Calculated properties

r2SCAN meta-GGA run on NbFeRuAl (space group F-43m), 57Fe Mössbauer spectrum finished: isomer shift against α-iron (Fe) = 0.19 mm/s, quadrupole splitting (Fe) = 0.00 mm/s
r2SCAN meta-GGA run on HfFeRuSi (space group F-43m), 57Fe Mössbauer spectrum finished: isomer shift against α-iron (Fe) = 0.38 mm/s, quadrupole splitting (Fe) = 0.00 mm/s
r2SCAN+rVV10 run on C15H16FeO2 (space group P21), 57Fe Mössbauer spectrum finished: isomer shift against α-iron (Fe) = 0.41 mm/s, quadrupole splitting (Fe) = 2.00 mm/s, field gradient Vzz (Fe) = 12.0 ×10²¹ V/m², field gradient's asymmetry (Fe) = 0.04